First-principles data

HSEsol+SOC gives monoclinic Sc2PSb (C2/m) a cell volume of 169.1 Å³ and a number of formula units Z of 2. PBE gives tetragonal NaCaBi (P4/nmm) a cell volume (Z = 2) of 221.0 Å³ and a volume per atom of 36.83 Å³. TPSS gives orthorhombic Ba4AlFeNb2O12 (Amm2) (remark: doubtful) a cell volume (Z = 2) of 522.0 Å³. PBEsol predicts that monoclinic AuAg2Sn (C2/m) has a cell volume of 146.0 Å³ and a number of formula units Z of 2. r2SCAN+U gives rhombohedral Tl2NiMnO6 (R3) a cell volume (hexagonal axes, Z = 3) of 353.4 Å³. SevenNet-0 (machine-learned potential) gives monoclinic SrN (C2/m) a cell volume of 350.5 Å³, a number of atoms in the cell of 16 and a volume per atom of 21.91 Å³. MACE-MPA-0 (machine-learned potential) gives orthorhombic SbTaO4 (Cmmm) a cell volume (Z = 2) of 169.1 Å³. SevenNet-l3i5 (machine-learned potential) predicts that hexagonal Ni3TlTe3 (P63/m) has a cell volume of 324.7 Å³ and a number of formula units Z of 2. r2SCAN predicts that LiCu2VSeS3 (Cm) has a cell volume (16 atoms) of 350.6 Å³. PBEsol gives 1T-PdSe2 a cell volume of 57.49 Å³ and a number of atoms in the cell of 3. r2SCAN predicts that LiCoAs (P4/nmm) has a cell volume (6 atoms) of 85.98 Å³. PBEsol predicts that CdCl2-type NiCl2 (R-3m) has a cell volume (hexagonal axes) of 182.2 Å³ and a number of formula units Z of 3.